Computed values

Calculations on Ag2AuCoO4 (Pm, no. 6) with LDA yield a net moment of 0.00 μB/formula unit.

Calculations on Hf3ZrCo4Ni4In4 (P-43m, no. 215) with BEEF-vdW (remark: another spin order may be lower) yield a net moment of 3.66 μB/formula unit.

Calculations on Na2AuTaO4 (C2/c, no. 15) with HSE06 yield a net moment of 0.00 μB/formula unit.

Calculations on AuGaO2 (R-3m, no. 166) with r²SCAN yield a net moment of 0.00 μB/formula unit.